## La₆Ir₃Te (space group P2₁/m), 193Ir Mössbauer spectrum
r2SCAN results
average isomer shift relative to Ir metal: 3.42 mm/s

## LaIr2Si4 (space group Pnma), 193Ir Mössbauer spectrum
r2SCAN results
average isomer shift relative to Ir metal: 0.55 mm/s

## Rh₃Ir₇ (space group C2/m), 193Ir Mössbauer spectrum
r2SCAN results
average isomer shift relative to Ir metal: 0.28 mm/s

## TiIr₄Ga₃ (space group Pmma), 193Ir Mössbauer spectrum
r2SCAN results
average isomer shift relative to Ir metal: -0.56 mm/s

## NbMnIr₆ (space group P6̄m2), 193Ir Mössbauer spectrum
r2SCAN results
average isomer shift relative to Ir metal: 0.47 mm/s

## Ca₂Ir₂Zn₃Al (space group Cm), 193Ir Mössbauer spectrum
r2SCAN results
average isomer shift relative to Ir metal: 1.15 mm/s

## ZrIr₅ (space group Cmmm), 193Ir Mössbauer spectrum
r2SCAN results
average isomer shift relative to Ir metal: 0.34 mm/s

## Co2NiIr2 (space group P-1), 193Ir Mössbauer spectrum
r2SCAN results
average isomer shift relative to Ir metal: 0.67 mm/s

## Y₂Ir₄AlSn₃ (space group P4̄m2), 193Ir Mössbauer spectrum
r2SCAN results
average isomer shift relative to Ir metal: -0.08 mm/s

## Sc4Ir3Al16 (space group P4/mmm), 193Ir Mössbauer spectrum
r2SCAN results
average isomer shift relative to Ir metal: 0.71 mm/s